Na₃Li₂SbO₅ (C2/m) was studied in DFT (r2SCAN), where its formation energy equals -1.82 eV per atom.

Within HSE06+D3(BJ), HfSnSe₂Te₂ (Cm) is found to have a formation energy of -0.72 eV per atom.

A disordered solid solution of AgGaₓRh₁₋ₓO₂ (x = 0.233) (R-3m) was studied in DFT (r2SCAN), where its formation energy equals -0.89 eV per atom.

Within r2SCAN-L, TiVS₂ (P-31m) (remark: doubtful: it includes the strain energy of another functional's geometry) is found to have a formation energy of -1.23 eV per atom.